Calculated properties

| Crystal | Space group | Method | Result |
|---|---|---|---|
| Co4Ti3Fe | Im-3m | DFT (PBEsol) | unit cell volume 193.3 Å³; number of atoms in the cell 16 |
| ZrGe2O6 | C222, #21 | rigid-ion Morse (force field) | unit cell volume (Z = 2) 364.0 Å³ |
| NbTeSe | R3m | r2SCAN+rVV10 | unit cell volume (hexagonal axes) 223.6 Å³; number of atoms in the cell 9 |
| W2TiSb | P4_2/mmc, #131 | HSE06 hybrid DFT | unit cell volume 132.1 Å³; number of formula units Z 2 |
| Sn2ZrS6 | R-3, #148 | rVV10 | unit cell volume (hexagonal axes, 27 atoms) 641.5 Å³ |
| NiLaH4 | Cmcm, #63 | r2SCAN meta-GGA | unit cell volume 228.0 Å³; number of atoms in the cell 24 |
| Au3Cu3Sb2 | Pmm2 | DFT (PBE) | unit cell volume (Z = 1) 148.2 Å³ |
| TeMo3O12 | Pm, #6 | r2SCAN+rVV10 | unit cell volume (16 atoms) 192.8 Å³ |
| In3Ni2Y3 | P-62m, #189 | r2SCAN meta-GGA | unit cell volume 176.0 Å³; number of atoms in the cell 8 |
| ordered TlAgSe0.5Te0.5 | P-6m2, #187 | AM05 | unit cell volume 161.9 Å³; number of atoms in the cell 6; volume per atom 26.98 Å³ |
| alpha-PtO2 | P-3m1 | SCAN+rVV10 | unit cell volume (3 atoms) 33.94 Å³; volume per atom 11.31 Å³ |
| Bi2SnBe | I4/mmm, #139 | r2SCAN+rVV10 | unit cell volume 208.6 Å³; number of formula units Z 2; volume per atom 26.08 Å³ |
| FeMnNbSc | P4_2/mmc, #131 | DFT (PBEsol) | unit cell volume 112.8 Å³; number of atoms in the cell 8; volume per atom 14.10 Å³ |
| InAg2Sc | P6_3/mmc, #194 | r2SCAN meta-GGA | unit cell volume (Z = 2) 161.8 Å³ |
| ordered Ta0.5Nb0.5OBr2I | Cm, #8 | r2SCAN+D3(BJ) | unit cell volume (20 atoms) 560.6 Å³; volume per atom 28.03 Å³ |
| RbMg4YAs4 | P2/m | DFT (PBEsol) | unit cell volume (Z = 1) 241.6 Å³ |
| Cu4PtCo4 | I4/mmm, #139 | DFT (PBEsol) | unit cell volume 205.6 Å³; number of atoms in the cell 18; volume per atom 11.42 Å³ |
| Ca2Sr2NaB3N6 | Fmmm, #69 | r2SCAN meta-GGA | unit cell volume 798.3 Å³; number of formula units Z 4 |
| Ag3CuTi2 | P-6m2, #187 | EAM (force field) | unit cell volume (Z = 1) 102.0 Å³ |
| Au3LaGe2 | C2/m, #12 | r2SCAN meta-GGA | unit cell volume (Z = 6) 748.4 Å³ |
| Ta2Nb4AuBi | Cmcm | r2SCAN meta-GGA | unit cell volume 643.5 Å³; number of atoms in the cell 32 |
| Rb2TiCl4Br2 | I4/mmm | DFT (PBEsol) | unit cell volume 514.1 Å³; number of atoms in the cell 18 |
| Ag4SiGeSe6 | Cm, #8 | r2SCAN meta-GGA | unit cell volume 605.5 Å³; number of formula units Z 2 |
| TaHfN2 | Pmmn, #59 | DFT (PBE) | unit cell volume 89.40 Å³; number of atoms in the cell 8 |